DFT results

compound & space group & system & theory & remark & result \\
\hline
B$_{2}$GaLuO$_{6}$ & R-3, rhombohedral & +3% biaxial strain in the (0001) plane, other dimensions held & HSE06+BSE & doubtful & binding energy of the lowest zero-momentum exciton 0.842 eV; energy of the lowest optically active exciton 5.696 eV; 589 nm refractive index with excitonic contributions included 1.936 \\
EuPtAl2Ge & I4mm & - & r2SCAN meta-GGA & - & Eu 5d PDOS per atom integrated over occupied states 1.8; Eu 5d-band center vs. E$_{F}$ (occupied states) -3.25 eV; Eu 4f PDOS per atom integrated over occupied states 6.8; Eu 4f-band center vs. E$_{F}$ (occupied states) -0.37 eV; Pt 5d PDOS per atom integrated over occupied states 9.0; Pt 5d-band center vs. E$_{F}$ (occupied states) -4.15 eV \\
Sc3VO & P4/mmm & - & r2SCAN meta-GGA & - & maximum local magnetic moment 2.99 μ_B; saturation magnetisation μ_0M_s 0.00 T; abs((N_↑ − N_↓)/(N_↑ + N_↓)) at E$_{F}$ 0.00 %; energy gain of the FM state over the most stable alternative spin configuration -189 meV per magnetic atom \\
Bi2IrO7 & Pc & - & r2SCAN+rVV10 & - & formation energy from the elements -0.90 eV atom⁻¹ \\
Y6Sb2TeSe3 & C2/m & - & r2SCAN+rVV10 & - & theoretical band gap with SOC 0.00 eV \\
Br$_{8}$CaMn$_{3}$ & R-3m, rhombohedral & - & r2SCAN+U+rVV10 & - & m$_{n}$* parallel to the (001) plane 1.4 m₀ \\
Sr2LaAu6 & P6/mmm & - & r2SCAN meta-GGA & - & D(E$_{F}$) with spin-orbit interaction 0.49 per eV per atom \\
N$_{2}$Ti$_{5}$ & C2/c, monoclinic & - & r2SCAN meta-GGA & - & C$_{44}$ 131 GPa; C$_{55}$ 101 GPa; C$_{66}$ 95.1 GPa; C$_{15}$ 1.0 GPa; C$_{25}$ 9.3 GPa; C$_{35}$ -24.6 GPa \\
Au$_{2}$MnPd & P4/mmm, tetragonal & - & r2SCAN meta-GGA & - & average Bader volume of Mn 11.0 Å^3; average Bader volume of Pd 16.2 Å^3; average Bader volume of Au 18.7 Å^3 \\
LaNiSb & P-6m2, hexagonal & - & HSE06 hybrid DFT & - & theoretical energy band gap 0.00 eV \\
AlCu$_{2}$Ni & F-43m, cubic & - & SevenNet-0 (machine-learned potential) & - & lowest optical phonon frequency at Γ (imaginary shown as negative) 144.9 1/cm \\
Co$_{2}$MnNb & P4/mmm, tetragonal & - & r2SCAN + spin-orbit coupling & - & spin-only saturation magnetization μ₀M_s 1.29 T \\
CN$_{3}$V$_{3}$Zr & Amm2, orthorhombic & - & GGA-PBEsol & - & formation energy from the elements -1.11 eV atom⁻¹ \\
Y4SiTeS2 & P2/m & - & r2SCAN meta-GGA & - & formation energy from the elements -1.76 eV atom⁻¹ \\
AgBa$_{6}$O$_{2}$ & C2/c, monoclinic & - & r2SCAN+rVV10 & - & bulk modulus (K) 12.7 GPa \\
N$_{4}$Sc$_{2}$Sr$_{3}$ & Pnna, orthorhombic & - & r2SCAN meta-GGA & - & volume 18.3 Å³/atom \\
Ba$_{3}$CaO$_{8}$Pb$_{2}$ & Pm, monoclinic & neutral Pb vacancy, Pb-rich & r2SCAN meta-GGA & - & formation enthalpy 6.14 eV \\
Hf$_{2}$MnRu & P4/mmm, tetragonal & - & r2SCAN meta-GGA & - & magnetic moment 0.00 μB per atom \\
KCuS & Pnma & F on S's site & r2SCAN+rVV10 with HSE06 band edges & - & zero-phonon line for hole capture in charge state 0 1.56 eV; relaxation energy for hole capture in charge state 0 0.88 eV; mean phonon energy ħω for hole capture at q = 0 20 meV; lower bound on the Huang–Rhys factor S for hole capture in charge state 0 44.6; classical activation energy for non-radiative capture of a hole by the defect with charge 0 0.13 eV; emission peak energy for radiative hole capture in charge state 0 0.68 eV \\
a-(Al$_{2}$O$_{3}$)$_{0.667}$(ZrO$_{2}$)$_{0.333}$ & - & - & r2SCAN+rVV10 & a learned potential made the glass & harmonic vibrational heat capacity per unit mass at 100 K 0.199 J g⁻¹ K⁻¹; harmonic vibrational heat capacity per unit mass at 150 K 0.347 J g⁻¹ K⁻¹; harmonic vibrational heat capacity per unit mass at 200 K 0.476 J g⁻¹ K⁻¹; harmonic vibrational heat capacity per unit mass at 250 K 0.581 J g⁻¹ K⁻¹; harmonic vibrational heat capacity per unit mass at 300 K 0.662 J g⁻¹ K⁻¹; harmonic vibrational heat capacity per unit mass at 400 K 0.772 J g⁻¹ K⁻¹ \\
AuBrF & Imma & - & r2SCAN+rVV10 & - & NN Au–F separation 2.00 Å; NN Au–Br separation 2.43 Å \\
CuIrRh & P4/nmm, tetragonal & - & r2SCAN meta-GGA & - & lightness (L*) 89; CIELAB a* 0.00; CIE 1976 b* coordinate 3; colour coordinate C* (CIELAB) 3 \\
junction between Ga$_{0.6875}$Al$_{0.3125}$As and zinc selenide, (110) orientation, at the in-plane lattice constant of GaAs$_{0.625}$P$_{0.375}$ & - & - & HSE06 + spin-orbit coupling & - & valence band step from ZnSe to Ga0.6875Al0.3125As 0.852 eV; theoretical E$_{g}$(Ga0.6875Al0.3125As) 1.72 eV; theoretical E$_{g}$(ZnSe) 2.34 eV \\
beta-triboron silicide & - & Si 2p level, reference: silicon, in space group 227 & r2SCAN meta-GGA & - & core-electron binding energy (CEBE) measured from the VB top 98.30 eV; core-level shift (CLS) -0.49 eV; initial-state term of the binding energy shift ΔE$_{B}$ -0.68 eV; core-hole screening contribution to the binding energy shift 0.19 eV \\
MgRh$_{2}$Se$_{4}$ & Fd-3m, cubic & - & HSE06 hybrid DFT & - & theoretical minimum direct band gap 1.76 eV; theoretical band gap with SOC 1.52 eV \\
zinc tantalate (100) & Imm2, orthorhombic & terminated by 2 O over ZnTa$_{2}$O$_{2}$, from the bulk band edges & HSE06 hybrid DFT & - & surface ionization energy 8.05 eV \\
NaLi2MoF6 & R-3 & +1.5% uniaxial strain along [0001] & optB88-vdW & - & magnetic moment 0.30 μB per atom \\
AlBr$_{8}$Nb & Cmcm, orthorhombic & - & r2SCAN+rVV10 & - & effective mass of electrons 5.30 m₀ \\
GaRuY$_{2}$ & P4/mmm, tetragonal & - & r2SCAN meta-GGA & - & unscreened Drude ħω_p 4.89 eV; lowest of the three principal unscreened plasma energies 4.69 eV; lowest plasmon energy ħω_pl 13.03 eV; LSPR quality factor −ε′/ε″ (λ = 633 nm) 0.02; solar energy absorption of an opaque layer 45 %; luminous transmittance T$_{lum}$ for a 10 nm thin film 26 % \\
NNp$_{2}$ & P-3m1, trigonal & - & r2SCAN meta-GGA & - & real permittivity ε′ at 633 nm 8.5; imaginary part of the dielectric function at 633 nm 22 \\
Ag$_{6}$SbZn & P-1, triclinic & - & r2SCAN meta-GGA & - & lightness (L*) 85; CIELAB a* 1; CIE 1976 b* coordinate 0.00; colour coordinate C* (CIELAB) 1 \\
triclinic CaGe$_{2}$O$_{5}$ & - & Al incorporated on the Ge sublattice, site 1a at 0 0 0, in the growth that favours it most & r2SCAN with HSE06 band edges & further charges may be stable & E$_{f}$(q = +1, E$_{F}$ = E$_{VBM}$) 2.22 eV; E$_{f}$(q = -1, E$_{F}$ = E$_{VBM}$) 3.04 eV \\